First-principles data

## MgP4 (space group P21/c, No. 14)
a thermal average over PBEsol's bands (fitted to HSE06's) results
electrons' conductivity mass on HSE06's bands: 0.485 mₑ
holes' conductivity mass on HSE06's bands: 0.488 mₑ

## a-La0.9Lu0.1O1.5/GaN stack
dielectric-dependent PBE0 results
remark: a learned potential made the glass
computed insulator gap: 5.000 eV

## Fe8TaTi3 (space group R3m, No. 160)
DFT-r2SCAN results
volume: 13.3 Å³/atom

## Mn5Si3O12 (space group I41/a, No. 88)
DFT-HSE06 results
computed band gap: 2.79 eV

## rutile MgF2 (space group P42/mnm, No. 136), yttrium-on-magnesium substitution (Y_Mg)
DFT-HSE06 results
remark: further charges may be stable
transition level above valence band (+1/0): 8.76 eV
transition level below conduction band (+1/0): 0.71 eV

## inverse perovskite InTi3N
DFT-r2SCAN results
shear modulus: 68 GPa
Young's modulus: 179 GPa

## Al3Fe4 (space group I4/mmm, No. 139), (001) face
DFT-r2SCAN results
surface energy: 1.33 J/m2

## Ta4Ti (space group R-3m, No. 166), (0001) biaxial strain, ε = -1.2%
DFT-r2SCAN results
computed band gap: 0.00 eV

## V2MgO2F8 (space group C2/m, No. 12), 2D slab, 1-layer
r2SCAN+rVV10 results
cleavage energy: 0.16 J/m2

## Cu2Pd3 (space group C2/m, No. 12)
HISS results
volume: 13.9 Å³/atom

## KNa5C6O12 (space group P-1, No. 2), (13-1) face
r2SCAN+rVV10 results
surface ionization energy: 5.81 eV

## LiSb3O4Cl2 (space group Amm2, No. 38)
DFT-HSE06 results
computed band gap: 2.81 eV